Computed values

We ran DFT (r2SCAN) on monoclinic CoRuRh<sub>2</sub>Ir<sub>4</sub> [P2/m] and found that its size of the spin moment per cobalt atom with spin-orbit interaction included is 1.90 μ_B.

We ran DFT (r2SCAN) on orthorhombic WCr<sub>2</sub>B<sub>4</sub> [Immm] and found that its size of the spin moment per chromium atom with spin-orbit interaction included is 1.69 μ_B.

We ran r2SCAN+U on tetragonal ZnFeSnO<sub>4</sub> [P4<sub>1</sub>22] and found that its size of the spin moment per iron atom with spin-orbit interaction included is 3.46 μ_B.

When monoclinic Cs<sub>2</sub>PuV<sub>3</sub>F<sub>12</sub> [C2/m] is calculated with r2SCAN+U, the size of the spin moment per plutonium atom with spin-orbit interaction included is 4.24 μ_B, the size of the spin moment per vanadium atom with spin-orbit interaction included is 2.02 μ_B and the spin contribution to the total magnetic moment with SOC is 12.85 μB per formula unit.

We ran DFT (r2SCAN) on Na4Mn3USe8 [R-3m] and found that its size of the spin moment per manganese atom with spin-orbit interaction included is 4.29 μ_B and its size of the spin moment per uranium atom with spin-orbit interaction included is 0.98 μ_B.

We ran DFT (r2SCAN) on tetragonal Pt<sub>2</sub>FeGa [P4/mmm] and found that its size of the spin moment per iron atom with spin-orbit interaction included is 3.18 μ_B.

We ran DFT (r2SCAN) on Rh2Pt4Cu3 [C2/m] and found that its size of the spin moment per rhodium atom with spin-orbit interaction included is 0.26 μ_B.